With r2SCAN+rVV10, we obtain for Na3Pu2HfSe6 (space group C2/m) a local magnetic moment on Pu of 5.03 Bohr magnetons and a local magnetic moment on Hf of 0.15 Bohr magnetons.
Calculations on SnMgBaAs2 (space group Cmc21) with hybrid DFT (HSE06) yield a computed lowest direct bandgap of 1.56 eV, a computed E_gap with SO coupling of 1.17 eV and a computed smallest same-k valence-to-conduction gap with SOC of 1.51 eV.